Simulation summary

Q: What does r²SCAN give for Zr3Ir2PtZn3 (P-62m)?
A: The wavelength (dip in reflectance) is 630 nm and the reflectance (dip in reflectance) is 46 %.

Q: What does r²SCAN+rVV10 give for Sr2LaGaO (P4/mmm)?
A: The wavelength (dip in reflectance) is 400 nm and the reflectance (dip in reflectance) is 36 %.

Task: estimate the r²SCAN result for Mn2Pd3In (Cmmm).
Answer: wavelength (dip in reflectance) 700 nm and reflectance (dip in reflectance) 55 %

Task: estimate the r²SCAN result for Ta3Be2 (P4/mbm).
Answer: wavelength (dip in reflectance) 500 nm and reflectance (dip in reflectance) 39 %

Q: What does r²SCAN give for Y2Cu5Ga3 (Ibam)?
A: The wavelength (dip in reflectance) is 400 nm and the reflectance (dip in reflectance) is 34 %.

Task: estimate the r²SCAN result for FrZn3F9 (P6/mmm).
Answer: wavelength (dip in reflectance) 720 nm and reflectance (dip in reflectance) 34 %

Task: estimate the r²SCAN result for Sr2Au2Zn (C2/m).
Answer: wavelength (dip in reflectance) 510 nm and reflectance (dip in reflectance) 53 %

Q: What does r²SCAN give for Sc4In (I4/mmm)?
A: The wavelength (dip in reflectance) is 410 nm and the reflectance (dip in reflectance) is 42 %.

Task: estimate the r²SCAN result for HfTa6Mo2 (C2/m).
Answer: wavelength (dip in reflectance) 470 nm and reflectance (dip in reflectance) 48 %

Task: estimate the r²SCAN result for Y6Mg23 (Fm-3m).
Answer: wavelength (dip in reflectance) 630 nm and reflectance (dip in reflectance) 63 %

Q: What does r²SCAN give for Sr2PdCu3Sb4 (P-4m2)?
A: The wavelength (dip in reflectance) is 610 nm and the reflectance (dip in reflectance) is 34 %.

Task: estimate the r²SCAN result for SrZn2InAl (I4mm).
Answer: wavelength (dip in reflectance) 720 nm and reflectance (dip in reflectance) 50 %